crystal & space group & theory & result \\
\hline
Be2ZnBr6 & C222, #21 & DFT-PBEsol & unit cell volume 598.9 Å³; number of atoms in the cell 18 \\
Mg2Hg3Te3SSe & C2221, #20 & DFT-HSE06 & unit cell volume 1244 Å³; number of atoms in the cell 40 \\
MnCrGa & Fmm2, #42 & DFT-PBEsol & unit cell volume (Z = 4) 139.8 Å³ \\
ordered HfSe1.5Te0.5 & P3m1, #156 & rVV10 & unit cell volume (6 atoms) 162.8 Å³ \\
Li2BaSiTe4 & I-42m, #121 & DFT-PBEsol & unit cell volume 485.4 Å³; number of atoms in the cell 16 \\
Bi2CuO4 & P-1, #2 & r²SCAN+U+rVV10 & unit cell volume 101.5 Å³; number of formula units Z 1 \\
Hf2BN & Cmcm & DFT-r2SCAN & unit cell volume 196.3 Å³; number of atoms in the cell 16 \\
MgIn3 & Fmmm, #69 & DFT-HSE06 & unit cell volume 395.4 Å³; number of formula units Z 4 \\
Lu2GaAlO6 & C2/m & DFT (LDA) & unit cell volume (20 atoms) 210.1 Å³; volume per atom 10.51 Å³ \\
NdRuAsO & P4/nmm, #129 & PET-OMat-S (machine-learned potential) & unit cell volume (8 atoms) 141.8 Å³; volume per atom 17.73 Å³ \\
Ca4GeTeSeS3 & P4/nmm, #129 & r²SCAN+rVV10 & unit cell volume (20 atoms) 486.0 Å³; volume per atom 24.30 Å³ \\
Y2HfPd9 & P4/mmm, #123 & DFT-r2SCAN & unit cell volume 200.2 Å³; number of formula units Z 1 \\
InAl4N2P3 & R3m & DFT-PBEsol & unit cell volume (hexagonal axes) 514.9 Å³; number of formula units Z 3 \\
CdNi2O4 & I41/amd, #141 & r²SCAN+U & unit cell volume 307.4 Å³; number of atoms in the cell 28 \\
WSSe & R3m, #160 & optB88-vdW & unit cell volume (hexagonal axes) 178.0 Å³; number of atoms in the cell 9 \\
WO3 & P4/nmm & DFT-HSE06 & unit cell volume (8 atoms) 111.0 Å³ \\